Simulation summary

crystal	symmetry	theory	direct absorption edge (α = 1 μm⁻¹) [eV]	calculated energy difference ΔE (absorption onset minus band gap) [eV]	direct absorption edge (α = 10 μm⁻¹) [eV]	direct absorption coefficient at 589 nm [per μm]	ideal PCE at 0.5 μm absorber thickness (direct transitions only) [%]
rhombohedral lithium neptunium oxide (Li₈NpO₆)	R3̄	r²SCAN shifted to the HSE06 gap	3.78	0.05	6.26	0.00	0.2
monoclinic C₉H₁₁N₃O₂	Cc	r²SCAN+rVV10 shifted to the HSE06 gap	3.89	0.05	3.89	0.00	0.1